Simulation summary

- V2O5(001) on a La2O2Te(101) substrate: r2SCAN+rVV10 interface separation energy 0.89 J/m2, shortest interfacial contact distance 2.53 Å, interface dipole potential 4.01 eV
- bilayer Hf3Se2: r2SCAN+rVV10 (remark: this method failed a lab check: work of separation) separation work 0.499 J/m2
- NdGa2(0001) on a GaSb(111)A substrate, lattice match 3: r2SCAN+rVV10 (remark: this method failed a lab check: work of separation) interface separation energy 2.45 J/m2
- IrAs3(110) on a cubic CuI(110) substrate: r2SCAN+rVV10 interface separation energy 1.03 J/m2, shortest interfacial contact distance 2.31 Å, interface dipole potential -0.391 eV
- C2/c SrGeO3(10-1) on Pnma GeS(100): r2SCAN+rVV10 interface separation energy 0.337 J/m2, shortest interfacial contact distance 2.06 Å, interface dipole potential -0.751 eV
- FeNi3(111) on a BaAgSb(0001) substrate: r2SCAN+rVV10 (remark: this method failed a lab check: work of separation) interface separation energy 0.89 J/m2
- ZrMo2O8(001) on a SrTiO3(110) substrate: r2SCAN+rVV10 interface separation energy 1.14 J/m2, shortest interfacial contact distance 1.99 Å, interface dipole potential 1.21 eV
- YGa2(0001) on a NdCuS2(001) substrate: r2SCAN+rVV10 (remark: this method failed a lab check: work of separation) interface separation energy 1.89 J/m2
- CuSe2(010) on a WSe2(0001) substrate: r2SCAN+rVV10 (remark: this method failed a lab check: work of separation) interface separation energy 0.291 J/m2
- GdAlO3(001) on a SrBi2O4(100) substrate: r2SCAN+rVV10 interface separation energy 0.595 J/m2, shortest interfacial contact distance 2.34 Å, interface dipole potential 1.24 eV
- TaSb2(001) on a CaPtF6(01-12) substrate: r2SCAN+rVV10 (remark: this method failed a lab check: work of separation) interface separation energy 3.09 J/m2
- AlAs(110) on a PtF4(110) substrate: r2SCAN+rVV10 interface separation energy 2.75 J/m2, shortest interfacial contact distance 1.66 Å, interface dipole potential -2.69 eV